Q: What does r2SCAN+rVV10 give for KTl2Ag3S3 (P21/m)?
A: The conventional cell volume (18 atoms) is 450.0 Å³.

Q: What does PBE give for the vanadium cobalt silicide V4Co11Si5 (R-3m)?
A: The conventional cell volume (hexagonal axes, 60 atoms) is 677.4 Å³.

Q: What does PBEsol give for rutile SnO2 (P42/mnm)?
A: The conventional cell volume (6 atoms) is 76.50 Å³ and the volume per atom is 12.75 Å³.

Q: What does PET-OMat-S (machine-learned potential) give for VNi4Al (C2/m)?
A: The conventional cell volume (Z = 2) is 138.0 Å³.

Task: estimate the PBEsol result for Li2MoO3(TeO3) (P21/c).
Answer: conventional cell volume 480.4 Å³, number of atoms in the cell 40 and volume per atom 12.01 Å³

Q: What does PBEsol give for the beryllium silver tin telluride BeAg2SnTe4 (I-42m)?
A: The conventional cell volume is 469.9 Å³ and the number of formula units Z is 2.

Task: estimate the r2SCAN+D3(BJ) result for the molybdenum vanadium carbide Mo2VC2 (R-3m).
Answer: conventional cell volume (hexagonal axes, 15 atoms) 163.4 Å³

Q: What does PBEsol give for the zirconium silicide ZrSi (F-43m)?
A: The conventional cell volume (Z = 4) is 217.9 Å³.

Q: What does MACE-MPA-0 (machine-learned potential) give for Zr4CoCu intermetallic (Cmmm)?
A: The conventional cell volume (12 atoms) is 227.1 Å³ and the volume per atom is 18.93 Å³.

Task: estimate the r2SCAN+rVV10 result for Cd3ZnO4 (Pmn21).
Answer: conventional cell volume 403.5 Å³ and number of formula units Z 4

Task: estimate the MS0 result for Hf2V intermetallic (P4/nmm).
Answer: conventional cell volume (6 atoms) 112.6 Å³ and volume per atom 18.76 Å³

Task: estimate the optB86b-vdW result for the strontium tin selenide Sr3SnSe (Pm-3m).
Answer: conventional cell volume (5 atoms) 192.0 Å³